DFT results

When Cc Cu2SiSe3(010) on R-3m SrCN2(01-12) is calculated with r2SCAN+rVV10, the ideal work of separation (W_sep) is 0.96 J/m2, the shortest distance across the interface is 1.86 Å and the dipole potential step across the interface is 3.07 eV.
When NiPdUO6 (P42nm, no. 102) is calculated with HSE, the magnitude of the largest Ni magnetic moment within atomic spheres is 1.70 μ_B.
We ran r2SCAN+rVV10 on C15H9NO2 (P-1) and found that its enthalpy of formation is -0.05 eV/atom.
When AgGa (Pmmn, no. 59) is calculated with r²SCAN, the electric field gradient (EFG) Vzz at silver nuclei is -1.01 ×10²¹ V/m², the EFG asymmetry parameter η at the Ag site is 0.97, the electric field gradient (EFG) Vzz at gallium nuclei is -4.63 ×10²¹ V/m², the EFG asymmetry parameter η at the Ga site is 0.38, the absolute value of eQV_zz/h at the gallium nucleus is 19.1 MHz and the highest-frequency Ga NQR line is 9.81 MHz.
We ran r2SCAN+rVV10 on RbCuScCl6 (C2) and found that its E_hull is 42 meV per atom, its E_coh is 3.79 eV/atom and its theoretical density is 2.67 g/cm3.
We ran r2SCAN shifted to the HSE06 gap on SnSi2As4 (P-42m) and found that its RI (long-wavelength limit) is 3.80, its optical permittivity ε_opt is 14.4, its refractive index at a wavelength of 589 nm is 4.30, its Δn (long-wavelength limit) is 0.275, its optical birefringence at 589 nm is 0.132 and its direct optical absorption onset E_onset at 1 μm⁻¹ is 0.85 eV.
When Zn4SiO6 (I-42d) (temperature: 300, bands: hse06, carriers: electrons, doping: 19) is calculated with phonons at Γ and the response to a field (r2SCAN), the static dielectric constant used in AMSET is 7.3 and the effective PO phonon energy ħω_PO is 59 meV.
We ran HSE06 + SOC on holes in CaYAlO4 (I4mm) and found that its absolute Seebeck coefficient S(T = 900 K) at doping level N = 1e+18 cm⁻³ is 752 μV K⁻¹, its absolute Seebeck coefficient S(T = 900 K) at doping level N = 1e+19 cm⁻³ is 554 μV K⁻¹, its absolute Seebeck coefficient S(T = 900 K) at doping level N = 1e+20 cm⁻³ is 359 μV K⁻¹ and its absolute Seebeck coefficient S(T = 900 K) at doping level N = 1e+21 cm⁻³ is 187 μV K⁻¹.